Simulation summary

We ran DFT-PBEsol on Ti₄Cd₃ [P6/mmm, no. 191] and found that its volume of the conventional unit cell (7 atoms) is 125.9 Å³.
When LaPt₂Mg₂ [P4/mmm, no. 123] is calculated with DFT-HSE06, the volume of the conventional unit cell (5 atoms) is 106.2 Å³ and the volume per atom is 21.25 Å³.
We ran DFT-r2SCAN on Ge₄STe₃ [R3̄m, no. 166] and found that its volume of the conventional unit cell (hexagonal axes) is 594.6 Å³ and its number of formula units Z is 3.
We ran DFT-PBEsol on Cs₂PdS₂ [Immm, no. 71] and found that its volume of the conventional unit cell is 279.4 Å³ and its number of formula units Z is 2.
We ran DFT-r2SCAN on FeTeS [Pmn2₁, no. 31] and found that its volume of the conventional unit cell (Z = 2) is 103.9 Å³.
When NiPd₄Ag₃ [Fmmm, no. 69] is calculated with DFT-PBEsol, the volume of the conventional unit cell is 473.7 Å³ and the number of atoms in the cell is 32.
When TiPt₂S₂Se₄ [P3m1, no. 156] is calculated with HSE06+D3(BJ), the volume of the conventional unit cell is 172.9 Å³ and the number of atoms in the cell is 9.
When Y₃N₂ [R3̄m, no. 166] is calculated with r²SCAN+D4, the volume of the conventional unit cell (hexagonal axes) is 275.4 Å³ and the number of atoms in the cell is 15.
When Cu2AlSi2 [P-3m1] is calculated with DFT-r2SCAN, the volume of the conventional unit cell (5 atoms) is 72.87 Å³ and the volume per atom is 14.57 Å³.
When WC [Fm-3m] is calculated with DFT-PBEsol, the volume of the conventional unit cell is 82.29 Å³ and the number of formula units Z is 4.
When Zr₆Ru₅Zn [Immm, no. 71] is calculated with DFT-r2SCAN, the volume of the conventional unit cell is 420.2 Å³ and the number of formula units Z is 2.
When Sc₂HfO [P6₃/mmc, no. 194] is calculated with DFT (LDA), the volume of the conventional unit cell is 127.6 Å³ and the number of formula units Z is 2.
We ran SevenNet-0 (machine-learned potential) on TiCoNiZn [I4̄m2, no. 119] and found that its volume of the conventional unit cell (Z = 2) is 99.28 Å³.
We ran CHGNet 0.3.0 (machine-learned potential) on BiSbO4 [Cmmm] and found that its volume of the conventional unit cell (Z = 2) is 176.4 Å³.
When Al2BAs3 [I-4m2] is calculated with MACE-MPA-0 (machine-learned potential), the volume of the conventional unit cell is 241.6 Å³, the number of atoms in the cell is 12 and the volume per atom is 20.13 Å³.
When HfTiS₄ [P2₁/m, no. 11] is calculated with DFT-PBEsol, the volume of the conventional unit cell is 217.8 Å³ and the number of atoms in the cell is 12.